Simulation summary

* Co3Fe7SbO16 [P6_3mc]: r²SCAN+U theoretical density 5.30 g cm⁻³, E_hull (compound itself excluded from the hull) 33 meV/atom